r2SCAN meta-GGA run on Ti6Si2C (P-62m) finished: computed E_gap = 0.0 eV
M06-SX run on CSi7 (P-4m2, #115), (001) plane strained biaxially by +0.5% (remark: doubtful) finished: computed E_gap = 0.2 eV
HSE06 hybrid DFT run on O5SbTl5 (Cmc21, #36) finished: computed E_gap = 2.1 eV
HSE06 hybrid DFT run on Li2AgLaCl6 (R3) finished: computed E_gap = 5.3 eV
GW (G0W0 from r²SCAN) run on BBrN2Sr2 (R-3m, #166) finished: computed E_gap = 4.3 eV
HSE06 hybrid DFT run on Ba4LiN7W2 (P2/c, #13) finished: computed E_gap = 3.0 eV
r²SCAN+rVV10 run on Ag2NSr5 (Fmmm, #69) finished: computed E_gap = 0.0 eV
r2SCAN meta-GGA run on SrSiF6 (R-3) finished: computed E_gap = 8.5 eV
HSE06 hybrid DFT run on Li2BaCaAs2 (P-3m1), on the lattice of Li2BaCaP2 finished: computed E_gap = 1.2 eV
HSE06 hybrid DFT run on BaCuSbTe3 (P21/m) finished: computed E_gap = 1.1 eV
HSE06 hybrid DFT run on suzukiite (BaO7Si2V) finished: computed E_gap = 4.5 eV
HSE06 hybrid DFT run on Al3GeN5Zn (P1, #1) finished: computed E_gap = 4.2 eV
HSE06 hybrid DFT run on Ba2MnS3 (Pnma, #62) (remark: not the ground state) finished: computed E_gap = 2.3 eV
TPSSh run on Bi2InO6Y (Pc, #7) finished: computed E_gap = 3.8 eV
sX-LDA run on SrCaNF (R3m), (11-20) surface, 10.8 Å film finished: computed E_gap = 1.2 eV
HSE06 hybrid DFT run on AgF4H3 (R-3c, #167) finished: computed E_gap = 4.8 eV